When fcc nickel(111) is calculated with r2SCAN, the molecular NH3 adsorption energy (DFT, r2SCAN) is -0.60 eV.